Simulation summary

compound  space group  functional  estimated depth of the Ce³⁺ 5d level below the conduction band edge [eV]
GdSr3B3N6  R-3m, #166  PBEsol, at the ground state's structure  0.48